According to r²SCAN, Br2 Cl1 Rb3 (P-3m1, trigonal) has a conventional cell volume of 238.0 Å³ and a number of atoms in the cell of 6. At the r²SCAN level, N1 Sc2 Ta2 (P-1, triclinic) shows a conventional cell volume of 1258 Å³ and a number of atoms in the cell of 75.